First-principles data

| compound | space group | system | theory | emission width at 300 K (electron capture at charge +2) [eV] |
|---|---|---|---|---|
| Ba4TiSb4 | P42/nmc | Ba vacancy | r2SCAN+rVV10 with HSE06 band edges | 0.32 |